At the r2SCAN+U, at 300 K with vibrations level, SrBi$_{3}$Fe$_{3}$TiO$_{12}$ (R3, rhombohedral) shows a mean atomic volume at room temperature including lattice vibrations from r2SCAN with a Hubbard U correction of 12.56 Å^3/atom.